We ran revTPSS on tetragonal LaAg2Ga2 in #139 and found that its volume of the conventional unit cell is 204.5 Å³ and its number of formula units Z is 2.

We ran PET-MAD-S 1.6 (machine-learned potential) on tetragonal GaBP2 in #115 and found that its unit cell volume is 62.33 Å³, its number of formula units Z is 1 and its volume per atom is 15.58 Å³.

We ran DFT-HSE06 on SrCd2AgZn in Fmm2 and found that its volume of the conventional unit cell (Z = 4) is 497.3 Å³.

We ran rev-vdW-DF2 on trigonal GeBi3SbS7 in #156 and found that its unit cell volume is 295.9 Å³ and its number of atoms in the cell is 12.

We ran r2SCAN+rVV10 on triclinic NiSe4S2Br2 in #2 and found that its volume of the conventional unit cell (Z = 1) is 227.4 Å³.

We ran SevenNet-0 (machine-learned potential) on hexagonal CdTe in #194 and found that its unit-cell volume (4 atoms) is 117.7 Å³.

We ran DFT-HSE06 on Na2Ba2YB3N6 in Fmmm and found that its cell volume is 854.6 Å³ and its number of formula units Z is 4.

When monoclinic YCrO4F in #12 is calculated with DFT-r2SCAN, the volume of the conventional unit cell (28 atoms) is 418.0 Å³.

We ran r2SCAN+D4 on Zr(HF)(HNO3)15(XeF2)12(NO3)Xe3F7 in Cm and found that its cell volume is 3773 Å³, its number of formula units Z is 2 and its volume per atom is 14.74 Å³.

When cubic CdZnGa4O8 in #216 is calculated with DFT-PBEsol, the volume of the unit cell is 612.9 Å³, the number of formula units Z is 4 and the volume per atom is 10.94 Å³.

We ran vdW-DF2 on CsCl-type YAl and found that its cell volume V (Z = 1) is 49.19 Å³.

We ran DFT (LDA) on tetragonal B2PAs in #115 and found that its cell volume V (4 atoms) is 48.98 Å³ and its volume per atom is 12.25 Å³.